Simulation summary

crystal & space group & theory & E_form [eV atom⁻¹] \\
\hline
In3GaAl2P3Sb2As & R3, No. 146 & DFT-PBEsol & -0.15 \\